{"formula": "orthorhombic Br3InMg", "sg": "Pnma", "case": "(100) facet, In termination above Br, Br, Mg, In, Br, Br and Mg, from the bulk band edges", "xc": "HSE06", "surface electron affinity χ [eV]": 2.47}
{"formula": "tetragonal La2N6SrTa2", "sg": "I4/mmm", "case": "(103) facet, N termination above La and N, from the bulk band edges", "xc": "r²SCAN", "surface electron affinity χ [eV]": 2.71}
{"formula": "monoclinic ordered GeTe0.75S0.25", "sg": "P2/c", "case": "(001) facet, Ge termination above Ge and Te3S, from the bulk band edges", "xc": "HSE06", "surface electron affinity χ [eV]": 3.69}
{"formula": "monoclinic ordered Rb0.5Li0.5F", "sg": "C2/c", "case": "(110) facet, Li termination above F, from the bulk band edges", "xc": "HSE06", "surface electron affinity χ [eV]": -0.27}
{"formula": "monoclinic Cu2Se2SiTe2Zn", "sg": "C2", "case": "(001) facet, half a plane of Zn termination above Te, from the bulk band edges", "xc": "r²SCAN", "surface electron affinity χ [eV]": 4.20}
{"formula": "monoclinic Cs2Se4Sn2Sr", "sg": "C2/m", "case": "(010) facet, 8.5 Å slab", "xc": "r²SCAN", "remark": "doubtful: the cells may differ in a second way, such as a distortion that only some of them made, so their differences needn't come from the stated change", "surface electron affinity χ [eV]": 2.73}
{"formula": "orthorhombic HfMnO8Sb2", "sg": "Cmmm", "case": "(010) facet, 2 O termination above MnHfSb2O4, from the bulk band edges", "xc": "HSE06", "surface electron affinity χ [eV]": 5.35}
{"formula": "orthorhombic GaMg2N4V", "sg": "Pmn21", "case": "(010) facet, Mg2N2 termination above GaVN, from the bulk band edges", "xc": "HSE06", "surface electron affinity χ [eV]": 1.72}